Simulation summary

compound; symmetry; system; method; result
Cd4 La1 Na1 P4(100) slab; P2/m; slab thickness = 21.0 Å; LDA; computed Eg^dir 0.726 eV
Cs2 F6 Na1 Sb1; Fm-3m; -; r2SCAN, of the electrons alone, at long wavelengths; "index of refraction (n) 1.573; birefringence Δn 0.000"
As1 Ge5 P5 Si1; Cm; two-dimensional (2D) nanosheet, 1-layer slab; r2SCAN+D3(BJ); cleavage energy Ecl 0.33 J/m2
niobium oxydibromide (NbOBr₂); C2; -; r2SCAN+rVV10; "crystallographic density Dx 4.89 g/cm³; E_compound − E_competing phases -40 meV per atom; cohesive energy per atom 4.92 eV/atom"